HSE gives ordered Mg0.2Zn0.8S0.2Te0.8 [I-4m2] (+4.5% uniaxial strain along [110]) a calculated E_gap of 2.10 eV. optPBE-vdW predicts that ordered Ga0.5Al0.5BSb2 [Pmm2] has a lowest Γ-point phonon frequency excluding acoustic modes (imaginary reported as negative) of 63.38 1/cm. HSE gives Ta2Cr2C3 [C2/m] (+3% biaxial strain in the (010) plane, other dimensions held) a calculated E_gap of 0.00 eV. r2SCANh gives In7LuSi8O28 [C2] (no spin) a D_calc of 5.21 g/cm3. r2SCAN+SOC gives Ga substituting for Zn (site 1 of 2) in La5Zn3 [P4/mmm] (1 in 12) (remark: doubtful: it includes the strain energy of another functional's geometry) a substitution energy of -0.56 eV. PET-OMAD-S (machine-learned potential) predicts that In2Zn3O6 [R3m] (+3% biaxial strain in the (0001) plane) has a lowest Γ-point phonon frequency excluding acoustic modes (imaginary reported as negative) of 54.79 1/cm. r²SCAN predicts that Sn3RhLa2 [Cm] has a volume-specific absorption cross-section σ_abs/V of a small sphere in H₂O (400–700 nm) of 15 μm²/μm³ and a volume-specific absorption cross-section σ_abs/V of a small sphere in H₂O (700–1350 nm) of 4.9 μm²/μm³. HSE gives a SnBi4Te7(0001) slab [P-3m1] (terminated by Te over Bi, Te and Sn, from the bulk band edges) an E_vac − E_VBM of 5.18 eV. r2SCAN+U predicts that MoFeMg2O6 [P1] has a Bader volume averaged over Mg sites of 4.7 Å^3, a Bader volume averaged over Fe sites of 9.7 Å^3, a Bader volume averaged over Mo sites of 8.5 Å^3 and a Bader volume averaged over O sites of 13.2 Å^3. r²SCAN gives NbPSe [Immm] a superconducting energy gap of 0.091 meV, a relative variation of the superconducting energy gap Δ of 120 %, a London length λL of 79 nm, a ξ of 680 nm, a phonon-enhanced Sommerfeld coefficient of 3.3 mJ/(K² mol of formula units) and a spin-summed Fermi-level DOS of 0.33 per eV per atom. r2SCAN+U predicts that SnAl2FeO6 [P1] has an elastic stiffness constant C24 of -16.4 GPa, an elastic stiffness constant C25 of 3.0 GPa, an elastic stiffness constant C26 of -1.6 GPa, an elastic stiffness constant C34 of -2.0 GPa, an elastic stiffness constant C35 of 6.9 GPa and an elastic stiffness constant C36 of -1.5 GPa. r2SCAN+U predicts that NiLa2O3F2 [Cccm] has a Vzz(La) of 6.36 ×10²¹ V/m², an EFG asymmetry parameter η at the La site of 0.79, a size of the La NMR quadrupolar coupling CQ of 31.7 MHz, a frequency of the uppermost La NQR line of 6.34 MHz, a Vzz(Ni) of 11.0 ×10²¹ V/m² and an EFG asymmetry parameter η at the Ni site of 0.02.